Calculated properties

[G0W0 from r2SCAN] Ca4GeN4 in P2_1/c, monoclinic, start: r²SCAN: least direct gap by G0W0 from r2SCAN = 2.69 eV, excess of the least direct gap over the band gap by G0W0 from r2SCAN = 0.00 eV